First-principles data

According to GGA-PBEsol, BaTi2O5 (space group C2/m) has a volume of the conventional unit cell (48 atoms) of 601.0 Å³.
According to r2SCAN+D3(BJ), CuOI (space group Pna21) has a volume of the conventional unit cell (Z = 16) of 1202 Å³ and a volume per atom of 25.05 Å³.
According to r²SCAN, CaLa4Mg5 (space group P2/m, No. 10) has a volume of the conventional unit cell (Z = 1) of 306.9 Å³.
At the MACE-MPA-0 (machine-learned potential) level, FeIr3 (space group P4/mmm) shows a volume of the conventional unit cell of 56.12 Å³ and a number of atoms in the cell of 4.